Compound & Space group & Theory & Calculated E_g^dir [eV] & Calculated band gap with SOC [eV] & Calculated SOC-corrected minimum direct gap [eV] \\
\hline
CdCaI4 & #12 & HSE & 3.32 & 2.99 & 2.99 \\